{"compound": "B11 TiCu", "method": "rev-vdW-DF2", "volume of the unit cell [Å³]": 57.06, "number of atoms in the cell": 4}
{"compound": "α-Co2Si", "method": "MACE-MPA-0 (machine-learned potential)", "volume of the unit cell (Z = 4) [Å³]": 127.4}
{"compound": "Zr4GeSi", "space_group": "#97", "method": "GGA-PBEsol", "cell volume (12 atoms) [Å³]": 229.7, "volume per atom [Å³]": 19.14}
{"compound": "Cs2Pb3S4", "space_group": "#15", "method": "r²SCAN+rVV10", "unit cell volume [Å³]": 1184, "number of atoms in the cell": 36}
{"compound": "Co2Al5", "space_group": "#194", "method": "r2SCAN meta-GGA", "unit cell volume [Å³]": 377.4, "number of atoms in the cell": 28}
{"compound": "Nb4MoSi", "space_group": "#65", "method": "GGA-PBEsol", "volume of the conventional unit cell (Z = 2) [Å³]": 196.0}
{"compound": "In4As3N", "space_group": "#221", "method": "GGA-PBEsol", "unit cell volume [Å³]": 162.9, "number of formula units Z": 1, "volume per atom [Å³]": 20.36}
{"compound": "MgCdHg2Te4", "space_group": "#156", "method": "r2SCAN meta-GGA", "unit cell volume [Å³]": 280.5, "number of atoms in the cell": 8}
{"compound": "Al2LaZn3", "space_group": "#191", "method": "DFT-LDA", "unit cell volume [Å³]": 105.5, "number of formula units Z": 1, "volume per atom [Å³]": 17.58}
{"compound": "Ca4Pb3Te2I10", "space_group": "#164", "method": "r²SCAN+rVV10", "unit-cell volume (19 atoms) [Å³]": 749.6}
{"compound": "diamond-cubic Ge", "method": "Tersoff (force field)", "unit-cell volume [Å³]": 181.0, "number of atoms in the cell": 8, "volume per atom [Å³]": 22.63}
{"compound": "AlB3SbAs3", "space_group": "Cm", "method": "r2SCAN meta-GGA", "volume of the unit cell (Z = 2) [Å³]": 274.4}